formula & symmetry & case & functional & remark & result \\
\hline
ordered Hf2In0.5Al0.5C & P-6m2 & - & DFT-r2SCAN & - & unscreened free-carrier plasma energy ħω_p 4.19 eV; lowest of the three principal unscreened plasma energies 2.04 eV; lowest bulk plasmon energy 15.88 eV; solar absorptivity of the opaque material 49 %; visible light transmission (VLT) through a 10 nm film 28 %; spectral extent of optical hyperbolicity 0.00 eV \\
CsKAuSb & P21/m & - & r2SCAN+rVV10 shifted to the HSE06 gap & - & n(0) 2.70; ion-clamped dielectric constant 7.27; refractive index at 589 nm 3.40; long-wavelength refractive-index anisotropy 0.492; Δn at 589 nm 1.055; threshold energy for direct absorption of 1 per micrometer 1.91 eV \\
HfCrB2 & Amm2 & - & DFT-r2SCAN & - & number of electrons in occupied 5d states per Hf atom 3.0; Hf 5d-band center vs. E_F (occupied states) -3.29 eV; number of electrons in occupied 3d states per Cr atom 5.1; Cr 3d-band center vs. E_F (occupied states) -2.18 eV; number of electrons in occupied 2p states per B atom 2.5; B 2p-band center vs. E_F (occupied states) -4.60 eV \\
Ra8Bi10O27 & R-3 & - & r2SCAN, with independent particles & - & extinction coefficient k of the film at 248 nm 0.98; n_film(248 nm) 1.98 \\
LaNbO4 & I41/a & holes & HSE06 with spin–orbit coupling & - & Seebeck coefficient at 900 K and a carrier concentration of 1e+18 cm⁻³ 862 μV/K; Seebeck coefficient at 900 K and a carrier concentration of 1e+19 cm⁻³ 663 μV/K; Seebeck coefficient at 900 K and a carrier concentration of 1e+20 cm⁻³ 465 μV/K; Seebeck coefficient at 900 K and a carrier concentration of 1e+21 cm⁻³ 266 μV/K \\
YNi5 & P6/mmm & - & DFT-r2SCAN & - & single-crystal elastic constant C11 258 GPa; single-crystal elastic constant C12 118 GPa; single-crystal elastic constant C13 102 GPa; single-crystal elastic constant C33 325 GPa; single-crystal elastic constant C44 76.6 GPa \\
Ba2CaV2O8 & R-3m & - & DFT-r2SCAN & - & m_e* (DOS) 4.8 mₑ; conduction-band effective DOS at 300 K 2.7e+20 cm⁻³; energy offset of the second conduction band from the first 0.22 eV; hole eff. mass 4.0 mₑ; hole density-of-states effective mass 8.9 mₑ; effective valence band density of states (300 K) 6.7e+20 cm⁻³ \\
C16H14ClNO3S & P1 & - & r2SCAN+rVV10 & - & number of electrons in occupied 2p states per C atom 2.7; carbon 2p band centre (filled states only, valence band top at zero) -5.38 eV; number of electrons in occupied 1s states per H atom 0.7; hydrogen 1s band centre (filled states only, valence band top at zero) -5.71 eV; number of electrons in occupied 2p states per O atom 4.2; oxygen 2p band centre (filled states only, valence band top at zero) -4.60 eV \\
RbYO2 & R-3m & - & SevenNet-0 (machine-learned potential) & - & volume per atom 17.6 Å³ per atom \\
NaLi11P4 & Pm-3m & - & r2SCAN+rVV10 & - & degree of cancellation of the positive thermal expansivity contribution by negative-γ phonon modes at T = 300 K (r2SCAN meta-GGA) 0.00 %; Eα² at 300 K (Young's modulus E, mean linear CTE α from dispersion-corrected r2SCAN) 140.3 J/(m³ K²) \\
Sn2GeS6 & R-3 & at 4 GPa & rev-vdW-DF2 & - & volume per atom 19.9 Å³ per atom \\
ZnScGaO4 & Imma & - & DFT-r2SCAN & - & average second-order on-site IFC of Zn atoms 148 N/m; average second-order on-site IFC of Sc atoms 289 N/m; average second-order on-site IFC of Ga atoms 250 N/m; average second-order on-site IFC of O atoms 207 N/m \\
CuAlSnSe4 & Imma & - & DFT-HSE06 & - & photon energy at which the absorption coefficient reaches 10 μm⁻¹ 1.791 eV; power reflection coefficient at 589 nm 27.63 %; refractive index at 589 nm 3.089; imaginary refractive index (589 nm) 0.596; refractive index at 193 nm 2.432; imaginary refractive index (193 nm) 2.420 \\
PtSnTe & Pca21 & - & r2SCAN with spin–orbit coupling & The undoped crystal's own electrons and holes change the coefficient by 10 μV/K or more up to 10¹⁹ per cm³ at 300 K, up to 10²⁰ at 600 K and up to 10²⁰ at 900 K, and the second set's often at heavier doping and lower temperature too. Those values hang on the gap, and on giving electrons and holes the same relaxation time. r2SCAN usually makes a gap too narrow. HSE06 gives these bands a gap of 0.17 eV & intrinsic carrier density at 300 K 4.7e+18 cm⁻³; intrinsic carrier density at 600 K 2.7e+19 cm⁻³; intrinsic carrier density at 900 K 7.1e+19 cm⁻³ \\
NbVNi6 & Pmm2 & - & DFT-r2SCAN & - & optical dielectric constant (real part, 633 nm) 7.8; ε_2 at 633 nm 40 \\
Fe3Co4Rh & P4/mmm & - & DFT-r2SCAN & - & net magnetic moment μ 2.16 Bohr magnetons per atom \\
AgVO3·H2O & Pnma & C incorporated on the O sublattice, 4c site (0.12, 0.25, 0.95) & r2SCAN+rVV10 with HSE06 band edges & - & ZPL (e⁻ capture at q = +1) 1.74 eV; classical NMP barrier (e⁻ capture, initial charge state +1) 0.12 eV \\
ordered BeSe0.5S0.5 & I-42d & Li incorporated on the Be sublattice & r2SCAN with HSE06 band edges & further charges may be stable & transition level ε(0/-) measured from the VBM 0.67 eV; transition level ε(0/-) measured down from the CBM 3.02 eV \\
ThBrF3 & Pnma & - & DFT-r2SCAN & - & a-axis hole effective mass 1.0 mₑ; b-axis hole effective mass 3.1 mₑ \\
ScMg2Pd2Zn2 & C2/m & - & DFT-r2SCAN & - & σ_abs/V for a small spherical nanoparticle in water at λ = 400–700 nm 19 μm²/μm³; σ_abs/V for a small spherical nanoparticle in water at λ = 700–1350 nm 4.5 μm²/μm³ \\
KEu(SO4)F & P-1 & - & DFT-r2SCAN & - & V_zz at the K nucleus 2.07 ×10²¹ V/m²; electric field gradient asymmetry η at the potassium nucleus 0.94; magnitude of the K quadrupole coupling constant 3.02 MHz; highest ν_NQR(K) 1.72 MHz; V_zz at the Eu nucleus -10.4 ×10²¹ V/m²; electric field gradient asymmetry η at the europium nucleus 0.57 \\
Zr8In & Cmcm & - & r2SCAN+rVV10 & - & density ρ 6.79 g cm⁻³; decomposition energy (negative if stable) 67 meV/atom; cohesive energy 5.68 eV atom⁻¹; N(E_F) 0.80 per eV per atom \\
AgGa2AsS2 & I-4m2 & bands: hse06, direction: fastest, kelvin: 300, field: 100, length: 50 & ensemble Monte Carlo (on r2SCAN's valleys corrected by HSE06) & - & electron v_d,max 1.86 10⁷ cm/s; field required for 90% of maximum electron velocity 21 kV/cm; field E_p at the maximum of the electron velocity-field characteristic 29 kV/cm; percentage fall in electron velocity from its maximum on doubling the field 30 %; electron drift velocity at 100 kV/cm 0.93 10⁷ cm/s; mean electron energy ⟨E⟩ (F = 100 kV/cm) 0.688 eV \\
ordered In0.5Ga0.5As & Imma & - & DFT-PBEsol & - & electronic DOS in a window of about ±0.4 eV centered on the Fermi energy 0.537 states/eV per atom; energy difference ΔE with respect to the P4/mmm ordered configuration -15.61 meV/atom \\